| Formula | Space group | Theory | Result |
|---|---|---|---|
| SnCd$_2$Te$_3$ | Ama2, No. 40 | HISS+SOC | volume of the unit cell (Z = 4) 693.7 Å³ |
| Ga5AlN5P | P3m1 | DFT (LDA) | unit cell volume (12 atoms) 149.8 Å³ |
| Ru$_6$PtNi$_2$ | P-3m1, No. 164 | HISS | cell volume (9 atoms) 115.7 Å³ |
| Fe$_3$Co$_2$Ni | P4/mmm, No. 123 | DFT (r2SCAN) | volume of the conventional unit cell (Z = 1) 68.46 Å³; volume per atom 11.41 Å³ |
| melilite-type Sr$_2$ZnGe$_2$OS$_6$ | - | DFT (r2SCAN) | cell volume V 553.4 Å³; number of formula units Z 2; volume per atom 23.06 Å³ |
| Mg$_2$HfO$_4$ | Imma, No. 74 | DFT (LDA) | conventional cell volume 319.9 Å³; number of atoms in the cell 28 |
| BaIn$_4$Sb$_2$ | C2/m, No. 12 | DFT-PBEsol | volume of the unit cell (Z = 2) 417.7 Å³ |
| L10 ZnPt | - | DFT (r2SCAN) | unit cell volume (Z = 1) 28.29 Å³ |
| Pb$_4$Hg$_4$Se$_7$S | P3m1, No. 156 | DFT-PBEsol | unit cell volume 459.8 Å³; number of formula units Z 1 |
| In$_3$BP$_4$ | P-43m, No. 215 | DFT-PBE | unit cell volume 175.1 Å³; number of formula units Z 1 |
| CsHgPu2Cl8 | P2/m | r2SCAN+rVV10 | volume of the conventional unit cell (12 atoms) 406.2 Å³; volume per atom 33.85 Å³ |
| Rb2NaYI6 | Fm-3m | r2SCAN+rVV10 | volume of the conventional unit cell 1756 Å³; number of formula units Z 4 |
| YScGa$_3$ | Cmcm, No. 63 | DFT (r2SCAN) | cell volume (Z = 4) 411.0 Å³ |
| ThCu$_2$Ge$_2$ | P4/nmm, No. 129 | DFT-PBEsol | volume of the unit cell (Z = 2) 171.5 Å³ |
| SrGeTeS$_6$ | P312, No. 149 | DFT (r2SCAN) | unit cell volume 224.6 Å³; number of atoms in the cell 9; volume per atom 24.95 Å³ |
| arsenopyrite-type CoSb$_2$ | - | DFT-PBEsol | volume of the conventional unit cell (12 atoms) 234.6 Å³; volume per atom 19.55 Å³ |
| Be$_2$PbSiP$_4$ | I-4, No. 82 | PET-OMat-S (machine-learned potential) | unit-cell volume (16 atoms) 302.6 Å³ |
| Nb$_3$Sn | Pm-3m, No. 221 | PET-OMat-S (machine-learned potential) | unit cell volume 76.17 Å³; number of atoms in the cell 4 |
| ZrCl$_4$ | P2/c, No. 13 | MACE-MPA-0+D3(BJ) (machine-learned potential) | cell volume V 284.3 Å³; number of formula units Z 2 |
| NaGaCr$_2$O$_8$ | C2/m, No. 12 | DFT (r2SCAN) | unit cell volume 315.0 Å³; number of atoms in the cell 24 |
| ScPd2Ga | Fm-3m | DFT-PBEsol | cell volume V 249.4 Å³; number of formula units Z 4; volume per atom 15.59 Å³ |
| AlBP$_2$ | R3m, No. 160 | PET-OMAD-S (machine-learned potential) | volume of the conventional unit cell (hexagonal axes) 189.3 Å³; number of atoms in the cell 12; volume per atom 15.78 Å³ |
| CaB2C16 | C2/m | DFT (r2SCAN) | unit cell volume 435.5 Å³; number of atoms in the cell 38; volume per atom 11.46 Å³ |
| PbGe$_2$Si$_7$ | R3m, No. 160 | GFN1-xTB (tight binding) | conventional cell volume (hexagonal axes, Z = 3) 724.1 Å³ |
| Sc2Mg2Zr2Nb4NiAl9 | R-3m | DFT (r2SCAN) | unit cell volume (hexagonal axes) 1044 Å³; number of atoms in the cell 60; volume per atom 17.40 Å³ |
| In3GaSe3S | Pm | PBE+D3(BJ) | cell volume V 218.6 Å³; number of formula units Z 1 |
| CaNb$_6$Ga | Cmcm, No. 63 | DFT (r2SCAN) | unit-cell volume (160 atoms) 3282 Å³; volume per atom 20.51 Å³ |
| Ga$_3$In$_2$Bi$_5$ | I-4m2, No. 119 | HSE12 | cell volume 684.3 Å³; number of formula units Z 2 |
| PdNiBi$_2$ | P-3m1, No. 164 | DFT-PBE | conventional cell volume (Z = 1) 86.14 Å³; volume per atom 21.53 Å³ |
| CaNi$_2$Al | P4/mmm, No. 123 | DFT-PBEsol | unit-cell volume (Z = 1) 59.94 Å³ |
| AgSb(SO$_4$)$_2$ | R-3, No. 148 | DFT (r2SCAN) | volume of the unit cell (hexagonal axes) 461.9 Å³; number of formula units Z 3 |
| Ag2ZnSnH8 | P3m1 | PET-MAD-S 1.6 (machine-learned potential) | cell volume V (Z = 1) 173.4 Å³ |